orthorhombic BaGe2, Ge-site Pb (Pb_Ge) (site 3 of 3), 1-in-32 replacement; HSE06; cell length a 9.220 Å; lattice parameter b 6.864 Å; lattice constant c 11.71 Å; average distance from the impurity site to the 3 nearest atoms 2.789 Å; change in cell volume per atom 1.008 %
hexagonal ZrFe3Ge2 [P6/mmm]; r2SCAN; largest atomic magnetic moment 2.61 Bohr magnetons; net magnetization 0.00 T; unsigned degree of spin polarisation at EF 0.00 %; energy advantage of parallel spin alignment over the best alternative arrangement -101 meV per magnetic atom
orthorhombic Li2PbNiO4 [Imma]; r²SCAN+U; EFG tensor eigenvalue Vzz for Pb -22.5 ×10²¹ V/m²; electric field gradient asymmetry η at the lead nucleus 0.38; EFG tensor eigenvalue Vzz for Ni 1.55 ×10²¹ V/m²; electric field gradient asymmetry η at the nickel nucleus 0.17; Ni quadrupolar coupling magnitude 6.09 MHz; highest nuclear quadrupole resonance frequency of nickel 3.06 MHz
tetragonal TiTa3Fe4 [P4/mmm]; r²SCAN + spin-orbit coupling; μ₀M_spin 0.31 T
orthorhombic TaWAl6 [Cmmm]; HSE06 (remark: doubtful: it includes the strain energy of another functional's geometry); ΔE_mix vs. I4/mmm TaAl3 and I4/mmm WAl3 -7.397 meV atom⁻¹
monoclinic ordered HgGeAs0.5P1.5 [C2], As-site O (O_As), growth conditions most conducive to defect formation; r²SCAN with HSE06 band edges; defect formation energy of the +1 charge state for EF at the valence band edge 1.35 eV; defect formation energy of the 0 charge state for EF at the valence band edge 1.83 eV; defect formation energy of the -1 charge state for EF at the valence band edge 2.87 eV
Cmcm CaAg(001) on P6322 CaTa4O11(11-20); r²SCAN+rVV10 with HSE06 band edges (remark: this method failed a lab check: a barrier's change between two metals on one substrate); n-type Schottky barrier 0.69 eV; p-type Schottky barrier 4.26 eV
GeS [Imm2]; r²SCAN+rVV10; effective hole mass for density of states calculations 1.4 m_0; effective density of states in the valence band at room temperature 4.3e+19 cm⁻³; energy spacing of the two uppermost valence bands 1.39 eV
orthorhombic TiPd6Al5 [Immm]; r2SCAN; occupation n_3d per Ti atom 2.7; barycentre of the filled part of the Ti 3d band referenced to the Fermi energy -2.61 eV; occupation n_4d per Pd atom 9.3; barycentre of the filled part of the Pd 4d band referenced to the Fermi energy -4.14 eV; occupation n_3p per Al atom 2.2; barycentre of the filled part of the Al 3p band referenced to the Fermi energy -4.12 eV
triclinic CdC12N2H10Br2 [P-1]; r²SCAN+rVV10; calculated minimum direct band gap 2.48 eV
tetragonal MnCo8 [I4/mmm]; r2SCAN; mean density of states in a window of roughly ±0.2 eV centred on EF 0.580 states/eV per atom; spin polarization near the Fermi level -54.21 %; maximum local spin moment 3.526 Bohr magnetons
NaV4O10 [P-1]; r²SCAN+U; effective mass of electrons 17.00 m_0
tetragonal ordered Li3Sb0.5As0.5 [P4/mmm], m/n superlattice, m = 1, n = 1; PET-MAD-S 1.6+D3(BJ) (machine-learned potential); bulk modulus K 39 GPa
monoclinic MnP2O7 [P2_1/c]; r²SCAN+U; hole effective mass mh* at 3° from [100] 6.4 m_0; mh* (∥ b) 28 m_0; mh* (3° from c*) 50 m_0
tetragonal ZrAlSb [P4/nmm]; r²SCAN+rVV10; E_form -0.5 eV atom⁻¹
tetragonal BiCu2O4 [I4_1/a]; r2SCAN; mean atoms-in-molecules (AIM) charge on Bi 2.00 e; mean atoms-in-molecules (AIM) charge on Cu 1.19 e; mean atoms-in-molecules (AIM) charge on O -1.09 e